We ran PBEsol+D3 on tetragonal ordered Mg0.6Cd0.4Se [I-4m2] and found that its cell volume is 532.0 Å³, its number of atoms in the cell is 20 and its volume per atom is 26.60 Å³.
When hexagonal SrAg3Ga2 [P6/mmm] is calculated with r2SCAN, the cell volume V (6 atoms) is 125.0 Å³.
We ran r2SCAN+SOC on Ba2HfSe4 [I4/mmm] and found that its unit cell volume (14 atoms) is 437.2 Å³.
We ran r2SCAN on hcp tin and found that its unit cell volume is 54.02 Å³ and its number of atoms in the cell is 2.